Compound, Space group, Theory, Energy above hull (E_hull) [meV atom⁻¹], Energy of cohesion [eV atom⁻¹], Density of states at the Fermi level [per eV per atom], Sommerfeld parameter γ from the bare DOS at EF [mJ/(mol K²)], ρ_calc [g/cc], experiment
YRh4B4, P42/n, DFT (r2SCAN), 6, 6.28, 0.24, 5.22, 8.11, "YRh4B4 (CeCo4B4 type, P42/nmc): Sommerfeld coefficient 21.96 mJ/(mol K²) (heat capacity)"